Compound & Space group & Functional & Conventional cell volume (16 atoms) [Å³] \\
\hline
Si$_3$Ge & C2/m, #12 & r²SCAN+SOC & 331.6 \\